rMS-RPBEl gives LiYPtSn (No. 216) a unit cell volume (16 atoms) of 301.3 Å³ and a volume per atom of 18.83 Å³.
revPBE+D3 predicts that goslarite (ZnSO<sub>4</sub>·7H<sub>2</sub>O) has a unit cell volume (Z = 4) of 962.3 Å³.
r2SCAN meta-GGA predicts that TlFeO2 (R3) has a unit cell volume (hexagonal axes, 36 atoms) of 649.1 Å³.
OFR2 predicts that BeTe (F-43m) has a unit cell volume of 179.3 Å³, a number of atoms in the cell of 8 and a volume per atom of 22.41 Å³.
DFT-LDA predicts that ZrTaHf<sub>2</sub> (No. 225) has a unit cell volume of 311.3 Å³ and a number of formula units Z of 4.
DFT (PBE) gives SnSiGe<sub>2</sub> (No. 115) a unit cell volume (4 atoms) of 102.6 Å³.
PBE+D3(BJ) gives GaBiO<sub>4</sub> (No. 152) a unit cell volume (18 atoms) of 282.1 Å³.
r2SCAN meta-GGA gives NiNb<sub>4</sub>S<sub>8</sub> (No. 194) a unit cell volume (Z = 2) of 464.9 Å³.
DFT-LDA predicts that β-PbF<sub>2</sub> has a unit cell volume (Z = 4) of 195.2 Å³ and a volume per atom of 16.27 Å³.
r2SCAN meta-GGA predicts that BaRhGe (Pnma) has a unit cell volume (Z = 4) of 328.6 Å³ and a volume per atom of 27.38 Å³.
PET-OMat-S (machine-learned potential) gives CrAu<sub>2</sub> (No. 139) a unit cell volume (6 atoms) of 102.6 Å³.
r2SCAN meta-GGA predicts that Pt2Cd7Zn (R-3m) has a unit cell volume (hexagonal axes) of 703.2 Å³, a number of formula units Z of 3 and a volume per atom of 23.44 Å³.
DFT-LDA predicts that AlBN<sub>2</sub> (No. 187) has a unit cell volume of 47.71 Å³, a number of atoms in the cell of 4 and a volume per atom of 11.93 Å³.
SevenNet-0 (machine-learned potential) predicts that argyrodite Li<sub>6</sub>PO<sub>5</sub>Cl has a unit cell volume of 578.9 Å³ and a number of atoms in the cell of 52.
TPSS gives Al<sub>3</sub>N<sub>2</sub>Sb (No. 156) a unit cell volume of 91.94 Å³, a number of formula units Z of 1 and a volume per atom of 15.32 Å³.
r2SCAN+D3(BJ) predicts that C<sub>18</sub>H<sub>10</sub>Br<sub>2</sub>N<sub>2</sub> (No. 14) has a unit cell volume (Z = 2) of 671.4 Å³.
r2SCAN meta-GGA predicts that CoSnAs (No. 31) has a unit cell volume (Z = 2) of 106.4 Å³.
r2SCAN meta-GGA predicts that SrPtSb (No. 187) has a unit cell volume of 80.74 Å³ and a number of atoms in the cell of 3.
r2SCAN+U gives Ca<sub>2</sub>NiWO<sub>6</sub> (No. 146) a unit cell volume (hexagonal axes) of 347.1 Å³, a number of atoms in the cell of 30 and a volume per atom of 11.57 Å³.
r2SCAN+SOC predicts that Li<sub>3</sub>VO<sub>4</sub> (No. 217) has a unit cell volume (64 atoms) of 533.4 Å³.
HSEsol predicts that AgScP<sub>2</sub>Se<sub>6</sub> (No. 163) has a unit cell volume (20 atoms) of 491.4 Å³.
r2SCAN meta-GGA gives HfTa<sub>2</sub>Nb<sub>2</sub> (No. 166) a unit cell volume (hexagonal axes, Z = 3) of 280.9 Å³.
r2SCAN+rVV10 gives Li<sub>4</sub>ZnP<sub>2</sub> (No. 160) a unit cell volume (hexagonal axes, Z = 3) of 293.8 Å³ and a volume per atom of 13.99 Å³.
PET-OMat-S (machine-learned potential) gives Pd<sub>3</sub>Ga<sub>2</sub>B (No. 25) a unit cell volume (6 atoms) of 85.56 Å³.
r2SCAN meta-GGA gives Zr<sub>3</sub>Ta<sub>2</sub>SiB<sub>8</sub> (No. 187) a unit cell volume of 151.9 Å³, a number of formula units Z of 1 and a volume per atom of 10.85 Å³.
DFT-LDA predicts that Cs<sub>2</sub>SnBrCl<sub>5</sub> (No. 107) has a unit cell volume (Z = 2) of 518.2 Å³.
vdW-DF2 predicts that MgZr2N (R3m) has a unit cell volume (hexagonal axes) of 226.9 Å³, a number of formula units Z of 3 and a volume per atom of 18.91 Å³.
r2SCAN meta-GGA gives GaAsO<sub>3</sub> (No. 160) a unit cell volume (hexagonal axes, 15 atoms) of 186.9 Å³ and a volume per atom of 12.46 Å³.
PET-MAD-S 1.6 (machine-learned potential) predicts that HfZrIn<sub>6</sub> (No. 129) has a unit cell volume of 353.0 Å³, a number of formula units Z of 2 and a volume per atom of 22.06 Å³.
r2SCAN meta-GGA predicts that BaHfAg<sub>4</sub> (No. 51) has a unit cell volume (Z = 12) of 1781 Å³ and a volume per atom of 24.74 Å³.
DFT (PBEsol) gives LiCu<sub>2</sub>AsS<sub>4</sub> (No. 121) a unit cell volume of 294.9 Å³ and a number of atoms in the cell of 16.
r2SCAN meta-GGA gives LiCuH<sub>2</sub> (No. 166) a unit cell volume (hexagonal axes, 12 atoms) of 106.6 Å³ and a volume per atom of 8.880 Å³.